{"formula": "I (298 K)", "source": "lab-measured", "standard entropy [k_B per atom]": 7.05}
{"formula": "I (298 K)", "source": "lab-measured", "standard entropy [k_B per atom]": 6.99}